Crystal  Symmetry  Theory  Calculated band-gap energy [eV]
Cu(NH₃)₂CO₃  P2₁/c  HSE06 hybrid DFT  3.89
Ag₆SeSF₂  P1  r2SCAN meta-GGA  0.73